Task: estimate the PBEsol result for zinc-blende SnGe.
Answer: density of states within about 0.4 eV of the Fermi energy 0.066 states/eV per atom, Hill-averaged shear modulus GH 30.95 GPa, isotropic Young's modulus in the Voigt–Reuss–Hill (VRH) scheme 77.61 GPa, highest phonon frequency at q = 0 for the cell used in the calculation 227.4 cm^-1, mixing energy relative to Ge and Sn in the Fd-3m structure 30.56 meV per atom and Poisson's ratio νH in the Hill approximation 0.254

Task: estimate the PBE result for the calcium magnesium fluoride CaMg3F8 (Immm).
Answer: static εr 7